{"compound": "AgGdS2", "space_group": "No. 92", "method": "r2SCAN", "mean electron effective mass [electron masses]": 13.00}
{"compound": "ordered Sr2FeW0.5Mo0.5O6", "space_group": "No. 2", "method": "r²SCAN+U", "mean electron effective mass [electron masses]": 1.70}